DFT results

GeSiS<sub>4</sub> in I-4, #82, at 600 kelvin | DFT (r2SCAN) | lattice thermal conductivity κ<sub>L</sub> 4.3 W/(m K) | monoisotopic lattice thermal conductivity 4.3 W/(m K) | lattice thermal conductivity at a grain size of 100 nm 3.1 W/(m K) | phonon thermal diffusivity D<sub>ph</sub> 2.5 mm²/s | constant-volume heat capacity 1.70 MJ/(m³ K) | anharmonic phonon linewidth as a percentage of phonon frequency (weighted by heat capacity) 1.8
C<sub>10</sub>H<sub>10</sub>MnN<sub>4</sub>O<sub>10</sub> in P2<sub>1</sub>/c, #14 | r²SCAN+rVV10 | hull distance 120 meV/atom | atomisation energy per atom 5.08 eV per atom | mass per unit volume 2.02 g cm⁻³